Co6MgGe6 in P-62m was studied in DFT-r2SCAN, where its net magnetic moment equals 0.00 μB per formula unit. Within r2SCAN+rVV10, Pt2BiKO6 in C2/m is found to have a net magnetic moment of 0.00 μB per formula unit. Within DFT-PBEsol, NbHf2FeO8 in Cmm2 (remark: another spin order may be lower) is found to have a net magnetic moment of 5.00 μB per formula unit. AlCuLa2O6 in R-3 was studied in DFT-r2SCAN, where its net magnetic moment equals 0.00 μB per formula unit. Al13AsP10S3 in P3 was studied in r2SCAN+rVV10, where its net magnetic moment equals 0.00 μB per formula unit. Within BLYP, Ag3CoSc4 in P4/mmm is found to have a net magnetic moment of 0.40 μB per formula unit. Fe4SeTe3 in Fmm2 was studied in DFT-PBEsol (remark: another spin order may be lower), where its net magnetic moment equals 7.52 μB per formula unit. rock-salt CaTe in Fm-3m was studied in DFT-HSE06, where its net magnetic moment equals 0.00 μB per formula unit. B5C2N5 in P-1 was studied in DFT-r2SCAN, where its net magnetic moment equals 0.00 μB per formula unit. Pt4UB in P6/mmm was studied in PBEsol+SOC (remark: another spin order may be lower), where its net magnetic moment equals 1.71 μB per formula unit. SrCaFeNbO6 in F-43m was studied in LAK (remark: not the ground state), where its net magnetic moment equals 5.0 μB per formula unit. Tl3SbTeSe2 in P2_12_12_1 was studied in r2SCAN+rVV10, where its net magnetic moment equals 0.00 μB per formula unit. Within DFT-r2SCAN, CdCuK2F6 in P4/mmm is found to have a net magnetic moment of 0.00 μB per formula unit. P8O17 in Pm was studied in r2SCAN+rVV10, where its net magnetic moment equals 0.00 μB per formula unit. Within r2SCAN+U, Li3NbO4 (lithium orthoniobate) in I-42m is found to have a net magnetic moment of 0.00 μB per formula unit. NbZrHfTe2 in I4mm was studied in r2SCAN+rVV10, where its net magnetic moment equals 0.00 μB per formula unit.